First-principles data

C14 Laves phase TiFe2 (P6_3/mmc); EAM (force field); volume of the conventional unit cell (Z = 4) 159.2 Å³
Zn5S4Te (I-4); SevenNet-0 (machine-learned potential); volume of the conventional unit cell 438.2 Å³; number of formula units Z 2; volume per atom 21.91 Å³